Calculations on K2S5 (P212121) with r²SCAN+rVV10 yield a stiffness coefficient c11 of 29.6 GPa, a stiffness coefficient c12 of 11.5 GPa, a stiffness coefficient c13 of 11.0 GPa, a stiffness coefficient c22 of 38.9 GPa, a stiffness coefficient c23 of 11.8 GPa and a stiffness coefficient c33 of 27.8 GPa.
Calculations on AuInZrS₃ (#63) with r2SCAN meta-GGA yield a stiffness coefficient c11 of 104 GPa, a stiffness coefficient c12 of 37.3 GPa, a stiffness coefficient c13 of 37.0 GPa, a stiffness coefficient c22 of 63.4 GPa, a stiffness coefficient c23 of 45.9 GPa and a stiffness coefficient c33 of 168 GPa.
Calculations on FeV₃O₈ (#8) with r²SCAN+U and HSE06 yield a stiffness coefficient c46 of -2.4 GPa.
With r²SCAN+rVV10, we obtain for C18H12O14Y2 (P-1) a stiffness coefficient c11 of 53.1 GPa, a stiffness coefficient c12 of 27.9 GPa, a stiffness coefficient c13 of 30.7 GPa, a stiffness coefficient c22 of 59.3 GPa, a stiffness coefficient c23 of 29.6 GPa and a stiffness coefficient c33 of 94.8 GPa.